GGA-PBE run on InAlO3 (space group R3m) finished: unit cell volume (hexagonal axes) = 169.9 Å³, number of formula units Z = 3
PET-MAD-S 1.6 (machine-learned potential) run on Si₃C₂Ge (space group P3m1) finished: unit cell volume = 78.75 Å³, number of formula units Z = 1
r²SCAN+D3(BJ)-ATM run on C₉H₉ClN₂O₂ (space group P1̄) finished: unit cell volume = 447.7 Å³, number of formula units Z = 2
PET-OMat-S (machine-learned potential) run on ScAl3As4S16 (space group I-4) finished: unit cell volume = 1256 Å³, number of atoms in the cell = 48
PET-OMAD-S (machine-learned potential) run on δ′-Ti₂N finished: unit cell volume = 147.9 Å³, number of atoms in the cell = 12
PET-OMAD-S (machine-learned potential) run on SrGa₄ (space group I4/mmm) finished: unit cell volume = 205.5 Å³, number of atoms in the cell = 10
r²SCAN+rVV10 run on CsVBr₃ (space group P6₃/mmc) finished: unit cell volume = 306.2 Å³, number of formula units Z = 2
r²SCAN run on Sc₅TiAs₆ (space group C2/m) finished: unit cell volume = 476.6 Å³, number of formula units Z = 2, volume per atom = 19.86 Å³
r²SCAN+D3(BJ)+SOC run on HgBe2SSe2 (space group P3m1) finished: unit cell volume (6 atoms) = 116.0 Å³
PET-OMat-S (machine-learned potential) run on SrCuSn₂Ge (space group I4mm) finished: unit cell volume (Z = 2) = 245.2 Å³
EAM (force field) run on Fe6Co2PtNi (space group P4mm) (remark: doubtful: it relaxed to a cell whose proportions differ from the given one's by over 8%) finished: unit cell volume = 115.7 Å³, number of atoms in the cell = 10, volume per atom = 11.57 Å³
GGA-PBE run on Rb₂CdO₂ (space group Pbcn) finished: unit cell volume = 443.4 Å³, number of formula units Z = 4
GGA-PBEsol run on Pt₇Pd (space group Fm3̄m) finished: unit cell volume (32 atoms) = 477.9 Å³
r²SCAN run on Ac2RuZn (space group P4/mmm) finished: unit cell volume = 110.0 Å³, number of formula units Z = 1, volume per atom = 27.51 Å³
r²SCAN+U run on K₂MnAs₂O₆ (space group P2₁) finished: unit cell volume (Z = 2) = 398.0 Å³
MACE-MPA-0 (machine-learned potential) run on Ca₂Ag₂MnNi₇ (space group Pm) finished: unit cell volume = 176.2 Å³, number of formula units Z = 1